DFT results

crystal	symmetry	functional	remark	result
P63/mmc Co(0001) on F-43m BN(111)B	-	r2SCAN+rVV10	this method failed a lab check: work of separation	interfacial work of separation 2.98 J/m²
titanium vanadium carbide Ti2V3C5	R-3m	r2SCAN with the coupling to phonons	-	r2SCAN electronic specific heat coefficient γ, including any spin-orbit correction 15.18 mJ/(mol K²)